We ran r²SCAN on the (001) surface of TaVO5 (space group P4/n) (ending in O (out of 5 O) over Ta, 4 O (out of 5 O) and 2 V, from the bulk band edges) and found that its conduction band minimum below the vacuum level is 6.93 eV.